DFT results

Y2Ag5PtP2 (space group Fmm2) / r²SCAN / cell volume: 775.7 Å³ / number of formula units Z: 4 / volume per atom: 19.39 Å³
TiAlB4 (space group Immm) / r²SCAN / unit cell volume: 101.8 Å³ / number of formula units Z: 2 / volume per atom: 8.480 Å³
SrY2F8 (space group C2) / r²SCAN / unit-cell volume (Z = 2): 284.2 Å³
CuGaAl (space group P4/nmm) / SevenNet-0 (machine-learned potential) / cell volume V (Z = 2): 97.11 Å³
La2HgSnO6 (space group R-3) / GGA-PBE / volume of the unit cell (hexagonal axes, 30 atoms): 465.5 Å³ / volume per atom: 15.52 Å³
Ni3V2S8 (space group Pbam) / r²SCAN / cell volume V (Z = 2): 451.4 Å³
cuprite-type argentous oxide / GGA-PBEsol / unit cell volume: 105.8 Å³ / number of atoms in the cell: 6
SeS2 (space group C2) / PBE+D3(BJ) / volume of the unit cell (Z = 4): 284.8 Å³
Sr2EuUO6 (space group P21/c) / r²SCAN / volume of the unit cell (Z = 2): 315.8 Å³ / volume per atom: 15.79 Å³
Na2AlH5 (space group P4/mmm) / SevenNet-0 (machine-learned potential) / unit-cell volume (Z = 1): 95.88 Å³
Cd2SnGeP2Sb2 (space group C2) / r²SCAN / cell volume (16 atoms): 453.0 Å³ / volume per atom: 28.31 Å³
CaLa3Rh2Si2 (space group P1) / GGA-PBEsol / volume of the conventional unit cell: 382.2 Å³ / number of atoms in the cell: 16
CuAlAs4 (space group P41) / r²SCAN / conventional cell volume (Z = 4): 543.4 Å³
CoNiAs (space group P4/nmm) / r2SCAN+rVV10 / unit cell volume: 72.29 Å³ / number of atoms in the cell: 6 / volume per atom: 12.05 Å³
Th2N2S (space group P-3m1) / r²SCAN / unit cell volume: 97.20 Å³ / number of formula units Z: 1
Y3ScIn2N6 (space group Pmmm) / PET-MAD-S 1.6 (machine-learned potential) / unit cell volume: 162.3 Å³ / number of atoms in the cell: 12
skutterudite LaOs4Sb12 / PBE+D3 / conventional cell volume (34 atoms): 809.2 Å³
BaAgSn (space group P63/mmc) / r²SCAN / unit cell volume (Z = 4): 369.5 Å³ / volume per atom: 30.79 Å³
Y2Sc2AlPN4 (space group Imm2) / PET-OMat-S (machine-learned potential) / volume of the conventional unit cell (20 atoms): 295.9 Å³ / volume per atom: 14.79 Å³
C10H6CuN6O8 (space group P-1) / r2SCAN+rVV10 / volume of the unit cell: 642.3 Å³ / number of atoms in the cell: 62
Ta5W (space group C2/m) / r²SCAN / volume of the conventional unit cell: 211.8 Å³ / number of formula units Z: 2
YSc4GaN6 (space group Cmmm) / r²SCAN / unit cell volume (24 atoms): 281.5 Å³
MgZn2CdS2Se2 (space group Pm) / HSE06 / volume of the unit cell: 188.9 Å³ / number of formula units Z: 1 / volume per atom: 23.61 Å³
InGa2P2As (space group P1) / PET-OMAD-S+D3(BJ) (machine-learned potential) / conventional cell volume (Z = 2): 263.3 Å³
rock-salt ScBi (space group Fm-3m) / r²SCAN / unit cell volume (Z = 4): 217.5 Å³ / volume per atom: 27.19 Å³
CsSbTe2 (space group R-3m) / r2SCAN+rVV10 / unit cell volume (hexagonal axes): 466.1 Å³ / number of atoms in the cell: 12
TaW2B4 (space group Immm) / rSCAN / unit cell volume: 137.2 Å³ / number of atoms in the cell: 14
NiCu3 (space group Pm-3m) / MACE-MPA-0 (machine-learned potential) / volume of the unit cell (Z = 1): 46.87 Å³
scandium orthoaluminate (ScAlO3) (space group C2/c) / rigid-ion Morse (force field) / conventional cell volume: 196.6 Å³ / number of atoms in the cell: 20
La2FeRhGe4 (space group Pm) / r²SCAN / unit-cell volume: 159.6 Å³ / number of atoms in the cell: 8
HfSiC2 (space group Pmm2) / r²SCAN / volume of the conventional unit cell (4 atoms): 49.65 Å³
In2Y3Al3N8 (space group Pm) / PET-OMat-S (machine-learned potential) / conventional cell volume (Z = 1): 229.7 Å³